DFT results

Ca3BN3 (P4/mmm), Fe substitutional on Ca, lattice site 1a (0 0 0), growth environment most favourable for its incorporation by r²SCAN with HSE06 band edges => formation energy with Fermi level at valence band top (charge +2) 1.51 eV, formation energy with Fermi level at valence band top (charge +1) 1.34 eV, formation energy with Fermi level at valence band top (charge 0) 2.15 eV, formation energy with Fermi level at valence band top (charge -1) 3.74 eV, formation energy with Fermi level at valence band top (charge -2) 5.67 eV
MgHg3S2Te2 (Amm2) by TASK => mean electron effective mass 0.09 m_e
V6Si5 (011)/MgF2 (110) by r²SCAN+rVV10 (remark: this method failed a lab check: work of separation) => work of separation 0.890 J/m²
AgLi2IrH6 (P-3m1) by DFT-PBEsol => hole mass (harmonic mean over directions) 0.602 m_e, shear modulus (Hill average) 14.14 GPa, Young's modulus (Hill average) 37.64 GPa, elastic constant C11 65.33 GPa, elastic constant C12 13.63 GPa